DFT results

Q: What does r2SCAN give for Sc4NiCu2Al (space group R-3m)?
A: The worst-axis resistivity scaling figure of merit ρ$_0$ × λ is 14.2 ×10⁻¹⁶ Ω m².

Q: What does r2SCAN give for Ta$_4$AuSiC$_2$ (space group #187)?
A: The worst-axis resistivity scaling figure of merit ρ$_0$ × λ is 30.1 ×10⁻¹⁶ Ω m².